Q: What does r²SCAN+D4 give for La3Mg4Lu (space group P4/mmm, No. 123) (+1.5% (001) biaxial strain)?
A: The DOS near EF (about ±0.2 eV) is 1.072 states/eV per atom, the elastic strain energy is 1.990 meV/atom and the mean in-plane stress (negative in compression) is 0.617 GPa.

Task: estimate the r2SCAN meta-GGA result for Mg3Pd4Ga4 (space group Immm, No. 71).
Answer: shear modulus G 21.2 GPa, Young's modulus 59.4 GPa, Poisson's ratio σ 0.40, ρ_calc 7.02 g/cm^3, B 93.3 GPa and universal anisotropy index A^U 3.5

Q: What does r2SCAN meta-GGA give for CaY2Ag6 (space group P6/mmm)?
A: The calculated band gap is 0.00 eV.

Q: What does a dielectric-dependent hybrid + SOC give for a LaScO3/La0.5Y0.5Sc0.5In0.5O3 heterostructure, pseudomorphic on KTaO3(001) (remark: this method failed a lab check: barrier for electrons)?
A: The CBO (La0.5Y0.5Sc0.5In0.5O3 − LaScO3) is 0.214 eV.